At the r²SCAN level, ScMgRh2 (P4/mmm) shows a K0 of 138 GPa.
At the EAM (force field) level, Co6AgCu (C2/m) shows a K0 of 152 GPa.
At the r²SCAN level, Hf6NbN7 (R3m) shows a K0 of 280 GPa.
According to rVV10, ZrTiSe5S (Pm) has a K0 of 37 GPa.
According to r²SCAN, Ba2Ag5Al5 (Amm2) has a K0 of 62 GPa.
At the PBEsol level, Y4Ru4Ga (C2/m) (on the lattice of Y4Co4Ga) shows a K0 of 144 GPa.
At the r2SCAN+rVV10 level, Y3Zr2Sb3 (P63/mcm) shows a K0 of 89 GPa.
According to r²SCAN, 2H-AlN has a K0 of 210 GPa. As measured, AlN (P63mc) has a bulk modulus of 210.4 GPa (wurtzite, derived from measured elastic constants).